First-principles data

- IrGe in P213: DFT-r2SCAN unit cell volume (8 atoms) 116.7 Å³, volume per atom 14.59 Å³
- AuBS2 in C2/c: r2SCAN+rVV10 cell volume 331.4 Å³, number of atoms in the cell 16
- CoAlO3 in R-3: DFT-r2SCAN conventional cell volume (hexagonal axes, 30 atoms) 255.6 Å³
- PbAl2S4 in I422: DFT-PBEsol conventional cell volume 313.9 Å³, number of atoms in the cell 14